Calculated properties

Crystal; Space group; Functional; Result
Cd2STe; Cm, #8; DFT (r2SCAN); "unit cell volume 960.4 Å³; number of formula units Z 8"
RaMgPb; P4/nmm, #129; DFT (r2SCAN); "unit cell volume 217.2 Å³; number of atoms in the cell 6"
PtInTaO6; P42nm, #102; DFT (r2SCAN); "unit cell volume 212.8 Å³; number of formula units Z 2"
cubic BaSnO3; Pm-3m, #221; PBE+D3(BJ)+SOC; unit cell volume (5 atoms) 73.15 Å³
Co(OH)3; Cm; r2SCAN+U+rVV10; "unit cell volume 199.4 Å³; number of atoms in the cell 28"
NaCaAsO4; Pnma, #62; PET-OMat-S (machine-learned potential); "unit cell volume 416.3 Å³; number of formula units Z 4"
Mn5Ga3; P63/mcm, #193; PET-OMat-S (machine-learned potential); "unit cell volume 224.3 Å³; number of formula units Z 2"
C54 TiSi2; Fddd, #70; DFT (PBEsol); "unit cell volume 330.7 Å³; number of formula units Z 8"
GeWO4; C2/m, #12; r2SCAN+U; unit cell volume (24 atoms) 247.7 Å³
chalcopyrite CuBSe2; -; r2SCAN+rVV10; "unit cell volume 267.4 Å³; number of formula units Z 4; volume per atom 16.71 Å³"
MnV5Cl12; C2/m, #12; r2SCAN+U+rVV10; unit cell volume (Z = 2) 783.7 Å³
Sr2HgAs2; Ibam; DFT (r2SCAN); unit cell volume (Z = 4) 587.6 Å³
Fe6Al2C; P4/mmm; DFT (PBE); unit cell volume (9 atoms) 100.5 Å³
Sr3Hf2SnO9; P4/mmm; TPSS; "unit cell volume 209.2 Å³; number of atoms in the cell 15; volume per atom 13.95 Å³"
FeB-type YPt; Pnma, #62; r2SCAN+rVV10; "unit cell volume 174.2 Å³; number of formula units Z 4"
BaSrHfPbO6; F-43m, #216; MACE-MPA-0 (machine-learned potential); "unit cell volume (Z = 4) 608.9 Å³; volume per atom 15.22 Å³"